Simulation summary

[r2SCAN+rVV10] SiOF₂ (Pnna, #52): energy above hull = 63 meV/atom, cohesive energy = 5.59 eV/atom, density = 2.12 g/cm³
[r2SCAN] Gd₄Zr₃O₁₂ (P1̄, #2): energy above hull = 11 meV/atom, cohesive energy = 7.30 eV/atom, density = 7.06 g/cm³
[r2SCAN+U] LiInNpCl₆ (P3̄1c, #163): energy above hull = 122 meV/atom, density = 3.48 g/cm³
[r2SCAN+rVV10] C₂₀H₃₀N₈O₈ (P1̄, #2): energy above hull = 277 meV/atom, cohesive energy = 4.57 eV/atom, density = 1.44 g/cm³
[r2SCAN+rVV10] Zn₂(TeO₃)Br₂ (Pccn, #56): energy above hull = 0.0 meV/atom, cohesive energy = 3.43 eV/atom, density = 4.84 g/cm³, formation energy with spin-orbit coupling = -1.249 eV/atom; vs experimental value: density 4.725 g/cm³ (orthorhombic, single crystal, calculated from X-ray cell)
[r2SCAN+rVV10] In₃AsSe₃ (Pmn2₁, #31): energy above hull = 18 meV/atom, cohesive energy = 3.30 eV/atom, density = 5.34 g/cm³
[r2SCAN+U] A-site-ordered perovskite ErCu₃Fe₄O₁₂ (remark: 4f levels left out): energy above hull = 33 meV/atom, density = 6.46 g/cm³, net moment without 4f moments = 0.00 μB per formula unit
[r2SCAN] KGaH₄ (P4₂/nmc, #137): energy above hull = 12 meV/atom, cohesive energy = 2.41 eV/atom, density = 2.01 g/cm³
[r2SCAN] La(SO₄)Cl (P2₁/c, #14): energy above hull = 0.0 meV/atom, cohesive energy = 5.24 eV/atom, density = 4.09 g/cm³
[r2SCAN] tondiite Cu₃Mg(OH)₆Cl₂: energy above hull = 0.0 meV/atom, cohesive energy = 3.81 eV/atom, density = 3.43 g/cm³
[r2SCAN] BaGaON (Pca2₁, #29): energy above hull = 68 meV/atom, cohesive energy = 4.77 eV/atom, density = 6.08 g/cm³
[r2SCAN] KLiBaH₄ (Cmcm, #63): energy above hull = 34 meV/atom, cohesive energy = 2.47 eV/atom, density = 2.79 g/cm³
[r2SCAN] KNa₂CrH₆ (P2₁/c, #14): energy above hull = 36 meV/atom, cohesive energy = 2.30 eV/atom, density = 1.85 g/cm³
[r2SCAN] ThAgPO (P4/nmm, #129): energy above hull = 0.0 meV/atom, cohesive energy = 5.83 eV/atom, density = 9.20 g/cm³, formation energy with spin-orbit coupling = -2.065 eV/atom
[r2SCAN+rVV10] K₂OsO₂Br₄ (I4/mmm, #139): energy above hull = 35 meV/atom, cohesive energy = 3.69 eV/atom, density = 4.43 g/cm³, formation energy with spin-orbit coupling = -1.238 eV/atom
[r2SCAN+rVV10] C₁₀H₂₀I₂N₂O₂Si₂ (P2₁/c, #14): energy above hull = 227 meV/atom, cohesive energy = 4.30 eV/atom, density = 2.05 g/cm³, formation energy with spin-orbit coupling = -0.303 eV/atom
[r2SCAN] NiPdCu (I4mm, #107): energy above hull = 110 meV/atom, cohesive energy = 4.19 eV/atom, density = 10.18 g/cm³
[r2SCAN+rVV10] BaThBr₆ (Pmma, #51): energy above hull = 45 meV/atom, cohesive energy = 4.33 eV/atom, density = 5.68 g/cm³, formation energy with spin-orbit coupling = -2.145 eV/atom
[r2SCAN+rVV10] RbK₅O₂Cl₂ (Amm2, #38): energy above hull = 38 meV/atom, cohesive energy = 2.98 eV/atom, density = 2.38 g/cm³
[r2SCAN+U+rVV10] KTl₂CuCl₅ (I4cm, #108): energy above hull = 37 meV/atom, density = 4.80 g/cm³, formation energy with spin-orbit coupling = -1.202 eV/atom
[r2SCAN] Sr2(PO4)Cl (Pbcm): energy above hull = 0.0 meV/atom, cohesive energy = 5.59 eV/atom, density = 3.80 g/cm³
[r2SCAN+rVV10] Cs2Ho2NpSe6 (C2/m) (remark: 4f levels left out): energy above hull = 0.0 meV/atom, density = 5.78 g/cm³, net moment without 4f moments = 0.00 μB per formula unit, formation energy with spin-orbit coupling = -1.918 eV/atom
[r2SCAN+rVV10] Rb₃Li₂PuBr₉ (P3̄m1, #164): energy above hull = 25 meV/atom, cohesive energy = 3.32 eV/atom, density = 4.26 g/cm³, formation energy with spin-orbit coupling = -1.810 eV/atom
[r2SCAN] Na₂Ti₄O₉ (C2/m, #12): energy above hull = 28 meV/atom, cohesive energy = 6.16 eV/atom, density = 3.43 g/cm³
[r2SCAN] Sb3O4F (P21/c): energy above hull = 0.0 meV/atom, cohesive energy = 4.09 eV/atom, density = 5.36 g/cm³, formation energy with spin-orbit coupling = -1.587 eV/atom
[r2SCAN+rVV10] SrMnGe₂S₆ (C2/c, #15): energy above hull = 109 meV/atom, cohesive energy = 4.08 eV/atom, density = 3.23 g/cm³
[r2SCAN] β-Na₂CuP₂O₇: energy above hull = 0.0 meV/atom, cohesive energy = 4.90 eV/atom, density = 3.09 g/cm³
[r2SCAN+U] NaFeAs₂O₇ (C2, #5): energy above hull = 0.0 meV/atom, density = 4.19 g/cm³
[r2SCAN] Sr₃TiO₅ (I4/mcm, #140): energy above hull = 64 meV/atom, cohesive energy = 5.90 eV/atom, density = 4.77 g/cm³
[r2SCAN+rVV10] KSrHgI5 (C2/c): energy above hull = 52 meV/atom, cohesive energy = 2.59 eV/atom, density = 4.39 g/cm³, formation energy with spin-orbit coupling = -1.223 eV/atom
[r2SCAN+U] KCe2Br6 (C2/m): energy above hull = 32 meV/atom, density = 3.64 g/cm³
[r2SCAN+rVV10] Nb2AsS10 (P21212): energy above hull = 37 meV/atom, cohesive energy = 4.24 eV/atom, density = 2.91 g/cm³